When Zn2AsBr (I-42d) is calculated with r²SCAN+D3(BJ), the unit cell volume (16 atoms) is 390.7 Å³ and the volume per atom is 24.42 Å³.

When Fe4CaSb12 skutterudite is calculated with r2SCAN meta-GGA, the unit cell volume is 778.6 Å³ and the number of formula units Z is 2.

We ran DFT (PBEsol) on BaS3 (Cmcm) and found that its cell volume V is 461.7 Å³ and its number of formula units Z is 4.

When Al3AgAs2Te2 (P-4m2) is calculated with DFT (PBEsol), the unit cell volume is 210.1 Å³, the number of atoms in the cell is 8 and the volume per atom is 26.26 Å³.